Calculated properties

Formula, Space group, Case, Theory, Result
La2Zn4In3Al, P-4m2, -, r2SCAN meta-GGA, nearest neighbours (Zn–In) 2.60 Å; nearest neighbours (Zn–Al) 2.68 Å; nearest neighbours (La–Zn) 3.39 Å
NaCaIrH6, F-43m, -, DFT (PBEsol), lowest optical phonon at the zone centre (negative if imaginary) 164.4 cm⁻¹; mean electronic relative permittivity 4.065; long-wavelength refractive index (mean over directions) 2.016; birefringence (extraordinary less ordinary index) 0.000
TlAgTeCl6, P312, -, r2SCAN+rVV10, mean Bader charge (Tl) 0.79 e; mean Bader charge (Ag) 0.64 e; mean Bader charge (Te) 1.84 e; mean Bader charge (Cl) -0.54 e
SmBi2O4Cl, P4/mmm, -, r2SCAN meta-GGA, vibrational free energy (50 K) 47 meV/atom; vibrational free energy (100 K) 44 meV/atom; vibrational free energy (200 K) 28 meV/atom; vibrational free energy (298 K) 4 meV/atom; vibrational free energy (600 K) -110 meV/atom; vibrational free energy (1000 K) -319 meV/atom
CrAs2, Pnnm, -, r2SCAN meta-GGA, log moment slope with log volume 0.90; hydrostatic bulk modulus 93.3 GPa
MgHg3S4, P-43m, electrons, HSE06 + SOC, Seebeck coefficient at 600 K (doping 1e+18 per cm³) -334 μV/K; Seebeck coefficient at 600 K (doping 1e+19 per cm³) -155 μV/K; Seebeck coefficient at 600 K (doping 1e+20 per cm³) -49 μV/K
MgNi3F8, R-3m, at 600 K, r2SCAN+U+rVV10, lattice thermal conductivity (a) 8.2 W/(m K); lattice thermal conductivity (b) 8.2 W/(m K); lattice thermal conductivity (c) 1.8 W/(m K)
Ca4P6O19, P-1, "Mg-on-Ca substitution (Mg_Ca), site 2i at 0.03 0.18 0.15", r2SCAN with HSE06 band edges, transition level above valence band (0/-2) 4.70 eV; transition level below conduction band (0/-2) 2.73 eV